Calculations on TaNbW6 [Cmmm] with r2SCAN-L yield a computed band gap of 0.00 eV.
With HSE, we obtain for ordered Cd0.5Zn0.5Sb2 [P41, #76] a computed band gap of 1.21 eV.
Calculations on ordered SrSe0.5S0.5 [P4/mmm, #123] with HSE yield a computed band gap of 3.22 eV.
With N12, we obtain for VPb2I6 [C2/m, #12] (in the VSn2I6 lattice) a computed band gap of 1.06 eV.
Calculations on Cu3Zn [P-6m2, #187] with HSE12s yield a computed band gap of 0.00 eV.
With PBE0, we obtain for ordered MgS0.4Se0.2Te0.4 [R3m, #160] a computed band gap of 3.04 eV.
Calculations on Y8As3PS4 [R-3m, #166] with r²SCAN yield a computed band gap of 0.00 eV.
With HSE, we obtain for HfSbTe [Immm, #71] a computed band gap of 0.00 eV.
With HSE, we obtain for AsCl5 [Pmmn] a computed band gap of 2.39 eV.
With r2SCAN+U, we obtain for sodium cuprate(III) (NaCuO2) [Amm2, #38] a computed band gap of 0.98 eV.
Calculations on HfPtPdCu [I-4m2, #119] with GGA-PBEsol yield a computed band gap of 0.00 eV.
Calculations on CsIn2SbAs [Pmmn] with GGA-PBEsol yield a computed band gap of 0.00 eV.
Calculations on Na3InCr2O6 [C2/m, #12] with HSE yield a computed band gap of 4.59 eV.
Calculations on BaMn2PSb [I4mm, #107] (ferromagnetic (001) sheets with alternating magnetization) with r²SCAN yield a computed band gap of 0.00 eV.
Calculations on RbLiZnF6 [P312, #149] with HSE (remark: doubtful: a missing or small moment may come from starting with too little spin, or none) yield a computed band gap of 0.00 eV.
Calculations on ZrCoNiZn [F-43m, #216] with GGA-PBEsol yield a computed band gap of 0.00 eV.